r²SCAN run on Ba2Pt3ZnGa4 (P-4m2, tetragonal) finished: field gradient Vzz (Ba) = 2.26 ×10²¹ V/m², field gradient's asymmetry (Ba) = 0.10, quadrupole coupling size (Ba) = 12.9 MHz, highest NQR line (Ba) = 6.46 MHz, field gradient Vzz (Zn) = 0.52 ×10²¹ V/m², field gradient's asymmetry (Zn) = 0.00
r²SCAN run on TiAg5Hg (P4mm, tetragonal) finished: density = 10.57 g/cm³, energy above competing phases = 8 meV/atom, cohesive energy = 2.81 eV/atom, states at Fermi level = 0.38 per eV per atom
r²SCAN run on Pd2SbTe2 (C2/m, monoclinic) finished: mean Bader charge (Pd) = -0.26 e, mean Bader charge (Sb) = 0.46 e, mean Bader charge (Te) = 0.03 e
r²SCAN run on AgSeO4 (C2/c) finished: highest phonon frequency = 878 cm-1, highest longitudinal phonon frequency at gamma = 876 cm-1, mean phonon frequency = 366 cm-1, Debye temperature of the mean phonon frequency = 702 K, widest phonon gap = 283 cm-1, zero point energy = 68.0 meV/atom
r2SCAN+rVV10 run on Si0.54B0.27Zn0.14Ca0.05Ox glass (remark: a learned potential made the glass) finished: electronic dielectric constant = 2.26, static dielectric constant = 4.63
r²SCAN run on Sr2Al2Se5 (C2/c, monoclinic) finished: theoretical band gap = 3.16 eV
r2SCAN+rVV10 run on KAs4O6Br (P6/mmm), at 300 K finished: median speed (heat carriers along the worst direction) = 1.6 km/s, median lifetime (heat carriers along the worst direction) = 4.9 ps
r2SCAN+U run on RbK2CeCl6 (P21/c, monoclinic) finished: theoretical least direct gap = 2.18 eV